Ag2BeSe4Sn (I-4)
functional: r2SCAN, harmonic, at constant volume
harmonic heat capacity at 298 K by r2SCAN: 185.6 J/(mol K)

GeMnTm (P-62m)
functional: DFT (r2SCAN)
energy above hull: 13 meV/atom
states at Fermi level: 0.71 per eV per atom
unenhanced Sommerfeld coefficient: 5.01 mJ/(mol K²)
density: 8.60 g/cm³
net moment without 4f moments: 0.00 μB per formula unit

Hf20.8Al12Ti2.5O64.7 glass
functional: r2SCAN+rVV10
remark: a learned potential made the glass
vibrational entropy at 300 K: 2.15 k_B per atom
zero-point energy: 75.3 meV/atom

LiS4Y3 (Pm-3m)
functional: DFT (r2SCAN)
energy above hull: 0.0 meV/atom
cohesive energy: 5.45 eV/atom
states at Fermi level: 0.21 per eV per atom
unenhanced Sommerfeld coefficient: 3.92 mJ/(mol K²)
density: 4.04 g/cm³

NiSe5Y7 (Cmcm)
functional: DFT (r2SCAN)
energy above hull: 59 meV/atom
cohesive energy: 5.15 eV/atom
states at Fermi level: 0.50 per eV per atom
unenhanced Sommerfeld coefficient: 15.5 mJ/(mol K²)
density: 5.59 g/cm³

Ni3Sn-type InTi3
functional: PBEsol+DMFT
electronic heat capacity coefficient γ: 12.004 mJ/(mol K²)

Ba2BiSn2 (Cmmm)
functional: r2SCAN, harmonic, at constant volume
harmonic heat capacity at 298 K by r2SCAN: 123.0 J/(mol K)

CaCo3 (R-3m)
functional: DFT (r2SCAN)
energy above hull: 121 meV/atom
cohesive energy: 3.94 eV/atom
states at Fermi level: 0.53 per eV per atom
unenhanced Sommerfeld coefficient: 5.00 mJ/(mol K²)
density: 6.05 g/cm³

BaCa2O5Pd (Immm)
functional: DFT (r2SCAN)
energy above hull: 37 meV/atom
cohesive energy: 5.04 eV/atom
states at Fermi level: 0.06 per eV per atom
unenhanced Sommerfeld coefficient: 1.17 mJ/(mol K²)
density: 5.35 g/cm³

GeNiRu (Cm)
functional: DFT (r2SCAN)
energy above hull: 88 meV/atom
cohesive energy: 5.08 eV/atom
states at Fermi level: 0.65 per eV per atom
unenhanced Sommerfeld coefficient: 4.59 mJ/(mol K²)
density: 10.08 g/cm³

B3CoMn (Cmcm)
functional: r2SCAN, harmonic
vibrational entropy at 298 K by r2SCAN: 69.5 J/(mol K)
highest phonon at Γ without the LO shift by r2SCAN: 878 cm⁻¹
most imaginary phonon (negative, or 0 if there is none) by r2SCAN: 0 cm⁻¹
lowest optical phonon at Γ (negative if imaginary) by r2SCAN: 164 cm⁻¹
mean phonon frequency by r2SCAN: 459 cm⁻¹
zero-point energy by r2SCAN: 85.4 meV per atom

CuZrTiS4 (Imma)
functional: DFT (r2SCAN)
energy above hull: 5 meV/atom
cohesive energy: 5.17 eV/atom
states at Fermi level: 0.44 per eV per atom
unenhanced Sommerfeld coefficient: 7.28 mJ/(mol K²)
density: 4.13 g/cm³

beta-vanadyl phosphate (VO(PO4)) (Pnma)
functional: DFT (r2SCAN)
vibrational entropy (50 K): 6.3 J/(mol K)
vibrational entropy (100 K): 24.5 J/(mol K)
vibrational entropy (200 K): 67.9 J/(mol K)
vibrational entropy (298 K): 107.1 J/(mol K)
vibrational entropy (600 K): 199.5 J/(mol K)
vibrational entropy (1000 K): 280.7 J/(mol K)
experiment: VO(PO4) (phase not stated): standard entropy = 125.1 J/(mol K) (298 K)

Sc2Mn3Ir (P63/mmc)
functional: DFT (r2SCAN)
energy above hull: 20 meV/atom
cohesive energy: 4.60 eV/atom
states at Fermi level: 0.82 per eV per atom
unenhanced Sommerfeld coefficient: 11.58 mJ/(mol K²)
density: 7.56 g/cm³
formation energy with spin-orbit coupling: -0.453 eV/atom

Au3Ge2Sr3 (Cmcm)
functional: DFT (r2SCAN)
energy above hull: 44 meV/atom
cohesive energy: 3.65 eV/atom
states at Fermi level: 0.27 per eV per atom
unenhanced Sommerfeld coefficient: 5.12 mJ/(mol K²)
density: 7.62 g/cm³
formation energy with spin-orbit coupling: -0.735 eV/atom

AgHgZnInSeS3 (P1)
functional: a learned potential, harmonic, at constant volume, without any electrons' part, on a structure that the potential relaxed and DFT didn't
harmonic heat capacity at 298 K by a learned potential: 184.8 J/(mol K)

Ag2GaLa (Amm2)
functional: DFT (r2SCAN)
energy above hull: 68 meV/atom
cohesive energy: 3.51 eV/atom
states at Fermi level: 0.51 per eV per atom
unenhanced Sommerfeld coefficient: 4.80 mJ/(mol K²)
density: 8.03 g/cm³

Sc3HfRh4 (R-3m)
functional: DFT (r2SCAN)
energy above hull: 3 meV/atom
cohesive energy: 6.07 eV/atom
states at Fermi level: 0.59 per eV per atom
unenhanced Sommerfeld coefficient: 11.20 mJ/(mol K²)
density: 8.97 g/cm³
formation energy with spin-orbit coupling: -1.039 eV/atom

NiMnF6 (R-3)
functional: r2SCAN+U
isochoric heat capacity (50 K): 21.6 J/(mol K)
isochoric heat capacity (100 K): 67.2 J/(mol K)
isochoric heat capacity (200 K): 128.8 J/(mol K)
isochoric heat capacity (298 K): 159.2 J/(mol K)
isochoric heat capacity (600 K): 187.2 J/(mol K)
isochoric heat capacity (1000 K): 195.2 J/(mol K)

B6Fe12Nd (R-3m)
functional: DFT (r2SCAN)
energy above hull: 67 meV/atom
states at Fermi level: 0.58 per eV per atom
unenhanced Sommerfeld coefficient: 26.0 mJ/(mol K²)
density: 7.25 g/cm³
net moment without 4f moments: 25.81 μB per formula unit

Sc2IrPd (Fm-3m)
functional: DFT (r2SCAN)
energy above hull: 0.0 meV/atom
cohesive energy: 5.86 eV/atom
states at Fermi level: 0.47 per eV per atom
unenhanced Sommerfeld coefficient: 4.48 mJ/(mol K²)
density: 9.41 g/cm³
formation energy with spin-orbit coupling: -1.028 eV/atom

antimony-selenium-sulfur glass (19 at.% Sb, 38 at.% Se and 43 at.% S)
functional: r2SCAN+rVV10
remark: a learned potential made the glass
vibrational entropy at 300 K: 4.75 k_B per atom
zero-point energy: 30.7 meV/atom

O12SbSc6 (R-3)
functional: DFT (r2SCAN)
energy above hull: 52 meV/atom
cohesive energy: 6.50 eV/atom
states at Fermi level: 0.41 per eV per atom
unenhanced Sommerfeld coefficient: 18.1 mJ/(mol K²)
density: 4.48 g/cm³
formation energy with spin-orbit coupling: -3.297 eV/atom

amorphous Ge34Sb31Te35
functional: r2SCAN+rVV10
remark: a learned potential made the glass
vibrational entropy at 300 K: 5.45 k_B per atom
zero-point energy: 21.4 meV/atom

Ca6PSn2 (P-62m)
functional: DFT (r2SCAN)
energy above hull: 109 meV/atom
cohesive energy: 3.27 eV/atom
states at Fermi level: 0.37 per eV per atom
unenhanced Sommerfeld coefficient: 7.92 mJ/(mol K²)
density: 3.16 g/cm³
formation energy with spin-orbit coupling: -0.778 eV/atom

Fe3La2Si5 (Ibam)
functional: DFT (r2SCAN)
energy above hull: 51 meV/atom
cohesive energy: 4.99 eV/atom
states at Fermi level: 0.39 per eV per atom
unenhanced Sommerfeld coefficient: 9.2 mJ/(mol K²)
density: 5.82 g/cm³

MnSc3 (Cmcm)
functional: DFT (r2SCAN)
energy above hull: 30 meV/atom
cohesive energy: 3.85 eV/atom
states at Fermi level: 1.11 per eV per atom
unenhanced Sommerfeld coefficient: 10.44 mJ/(mol K²)
density: 3.54 g/cm³

FeSi2Zr2 (C2/m)
functional: DFT (r2SCAN)
energy above hull: 12 meV/atom
cohesive energy: 5.88 eV/atom
states at Fermi level: 0.45 per eV per atom
unenhanced Sommerfeld coefficient: 5.30 mJ/(mol K²)
density: 6.00 g/cm³

CuUO4 (copper uranate) (P21/c)
functional: DFT (r2SCAN)
vibrational entropy (50 K): 10.8 J/(mol K)
vibrational entropy (100 K): 37.8 J/(mol K)
vibrational entropy (200 K): 91.8 J/(mol K)
vibrational entropy (298 K): 136.2 J/(mol K)
vibrational entropy (600 K): 228.0 J/(mol K)
vibrational entropy (1000 K): 301.8 J/(mol K)

Hf18.3Al10.9Si6O64.9 glass
functional: r2SCAN+rVV10
remark: a learned potential made the glass
vibrational entropy at 300 K: 2.06 k_B per atom
zero-point energy: 80.8 meV/atom

La2ReO5 (I4/m)
functional: DFT (r2SCAN)
isochoric heat capacity (50 K): 32.0 J/(mol K)
isochoric heat capacity (100 K): 76.8 J/(mol K)
isochoric heat capacity (200 K): 135.2 J/(mol K)
isochoric heat capacity (298 K): 162.4 J/(mol K)
isochoric heat capacity (600 K): 188.0 J/(mol K)
isochoric heat capacity (1000 K): 195.2 J/(mol K)

MoPd6Ti (Pmm2)
functional: DFT (r2SCAN)
energy above hull: 43 meV/atom
cohesive energy: 4.70 eV/atom
states at Fermi level: 0.67 per eV per atom
unenhanced Sommerfeld coefficient: 12.72 mJ/(mol K²)
density: 10.96 g/cm³